Calculated properties

CaCu6O8 (calcium copper oxide) (Fm-3m, No. 225) was studied in r²SCAN+U, where its net moment equals 0.27 μB/atom.

CuAlSn2P4 (copper aluminum tin phosphide) (I-4, No. 82) was studied in r²SCAN+rVV10, where its net moment equals 0.00 μB/atom.

Within r2SCAN, the Ca-In compound Ca3In2 (P4_2/mnm, No. 136) is found to have a net moment of 0.09 μB/atom.

Gd2CdS4 (gadolinium cadmium sulfide) (Fd-3m, No. 227) was studied in r²SCAN+rVV10, where its net moment equals 0.00 μB/atom.

Within r2SCAN, PbHf24Si7O64 (P1, No. 1) is found to have a net moment of 0.00 μB/atom.

the Ba-Sr-Mg compound Ba2Sr8Mg (P4/mmm, No. 123) was studied in r2SCAN, where its net moment equals 0.00 μB/atom.

Within r²SCAN+rVV10, W10Sb3Se17 (Pm) (remark: the magnetic order is undecided) is found to have a net moment of 0.01 μB/atom.

CoAgGaSe2S (P1, No. 1) was studied in HSE06 (remark: not the ground state), where its net moment equals 0.50 μB/atom.

Within r²SCAN+rVV10, HgTaSe2 (mercury tantalum selenide) (P-6m2, No. 187) (remark: the magnetic order is undecided) is found to have a net moment of 0.19 μB/atom.

In3SbS4 (P4/mmm) was studied in r²SCAN+rVV10, where its net moment equals 0.00 μB/atom.

Within PBEsol, Fe6BSi2 (P-62m) (-1.5% biaxial strain in the (0001) plane) is found to have a net moment of 1.33 μB/atom.

Na2LiFeH6 (sodium lithium iron hydride) (P-3m1, No. 164) (120° spin spiral) was studied in LDA, where its net moment equals 0.00 μB/atom.

Within PBEsol, Fe2Be (Cmcm) is found to have a net moment of 1.27 μB/atom.

Ba9Nb5Mo7O36 (barium niobium molybdenum oxide) (C2, No. 5) was studied in PBEsol, where its net moment equals 0.00 μB/atom.

Within r²SCAN+rVV10, Ba3CaCe4As8 (barium calcium cerium arsenide) (R-3m, No. 166) is found to have a net moment of 0.00 μB/atom.

Within r2SCAN, the Ta-V-Sn compound TaV5Sn2 (P-4m2, No. 115) is found to have a net moment of 0.00 μB/atom.

Within r2SCAN, C14 NbMn2 is found to have a net moment of 0.00 μB/atom.

Within r2SCAN, the W-Tc-Al compound W2Tc3Al (P4/mmm, No. 123) is found to have a net moment of 0.00 μB/atom.

Mg2Mn3CrS8 (magnesium manganese chromium sulfide) (C2/m, No. 12) was studied in r2SCAN, where its net moment equals 0.06 μB/atom.

Within r²SCAN+rVV10, CsH (cesium hydride) (Pm-3m, No. 221) is found to have a net moment of 0.00 μB/atom.

Mg2Ni6BC (Fm-3m) was studied in r2SCAN, where its net moment equals 0.12 μB/atom.

Within r2SCAN, Ba2ZnPdO4 (barium zinc palladium oxide) (C2/c, No. 15) is found to have a net moment of 0.00 μB/atom.

Na2NiO2 (sodium nickel oxide) (R-3m, No. 166) was studied in rev-vdW-DF2, where its net moment equals 0.26 μB/atom.

Within r2SCAN, SrCrN2 (strontium chromium nitride) (P2_1/c, No. 14) is found to have a net moment of 0.00 μB/atom.

Within r2SCAN, Cu24Ti3Mo4TcSe32 (I-42m, No. 121) is found to have a net moment of 0.05 μB/atom.

Within r2SCAN, B2 TiCo (+3% equibiaxial strain in (110), other strain components zero) is found to have a net moment of 0.44 μB/atom.

CoSb2F12 (P-1, No. 2) was studied in rVV10, where its net moment equals 0.20 μB/atom.

Within optB88-vdW, L12 MnNi3 (Pm-3m, No. 221) ([110] axis strained uniaxially by -2%) is found to have a net moment of 1.17 μB/atom. When unstrained Ni0.75Mn0.25 (Pm-3m) is measured, the saturation moment per atom is 1.02 μB (atomically ordered).

Within r²SCAN+rVV10, CrTiSi3C5 (P3m1, No. 156) (+0.5% (0001) biaxial strain) is found to have a net moment of 0.20 μB/atom.

Within r2SCAN, the Sc-Zr-Co compound Sc3ZrCo2 (Pmc2_1, No. 26) is found to have a net moment of 0.00 μB/atom.

Within r2SCAN, the Fe-Ir compound Fe3Ir8 (C2/m, No. 12) is found to have a net moment of 0.29 μB/atom.

Within r2SCAN, La5ScZn6 (Immm) is found to have a net moment of 0.00 μB/atom.